Computed values

- Si (I-43m): r²SCAN total (electronic + ionic) dielectric constant 10.9; vs measured: Si (Fd-3m): static permittivity 11.8 (298 K)
- PdO2 (Pnnm, orthorhombic), positive charge carriers (holes): r²SCAN with spin–orbit coupling (remark: The undoped crystal's own electrons and holes change the coefficient by 10 μV/K or more up to 10²⁰ per cm³ at 600 K and up to 10²¹ at 900 K, and the second set's often at heavier doping and lower temperature too. Those values, of which some even have their sign reversed, hang on the gap, and on giving electrons and holes the same relaxation time. r2SCAN usually makes a gap too narrow. HSE06 gives these bands a gap of 1.41 eV) Seebeck coefficient (1e+18 cm⁻³ doping, 300 K) 650 uV/K, Seebeck coefficient (1e+19 cm⁻³ doping, 300 K) 456 uV/K, Seebeck coefficient (1e+20 cm⁻³ doping, 300 K) 273 uV/K, Seebeck coefficient (1e+21 cm⁻³ doping, 300 K) 155 uV/K